rev-vdW-DF2 run on PbPd6Bi (P4/mmm) finished: unit cell volume (Z = 1) = 141.6 Å³, volume per atom = 17.70 Å³
PBEsol run on MnCo2Al2Ga2 (P-4m2) finished: cell volume V (7 atoms) = 90.36 Å³, volume per atom = 12.91 Å³
r²SCAN run on YTiFe10 (Pmmm) finished: unit cell volume = 169.7 Å³, number of atoms in the cell = 12
r²SCAN+U run on Na2CaPuBr8 (P2/m) finished: unit-cell volume (12 atoms) = 400.6 Å³, volume per atom = 33.38 Å³
PBEsol run on AlBNP (P3m1) finished: unit cell volume (Z = 3) = 136.1 Å³
PBE run on HgMoF3 (Pm-3m) finished: volume of the conventional unit cell = 77.30 Å³, number of formula units Z = 1
rev-vdW-DF2 run on WMoSe4 (P-6m2) finished: unit cell volume (6 atoms) = 123.3 Å³
r²SCAN run on LaPd4CuSb2 (R-3m) finished: unit cell volume (hexagonal axes, 24 atoms) = 461.5 Å³
PBEsol run on LaHfNO2 (I212121) finished: conventional cell volume (20 atoms) = 274.0 Å³
PBEsol run on GeSiO4 (C2) finished: cell volume = 375.4 Å³, number of formula units Z = 4, volume per atom = 15.64 Å³
r²SCAN run on PbCuAgGeS3Se (P1) finished: volume of the unit cell = 183.2 Å³, number of atoms in the cell = 8
HSE06 run on Ti3MoCo2 (P4/mmm) finished: cell volume (Z = 1) = 82.66 Å³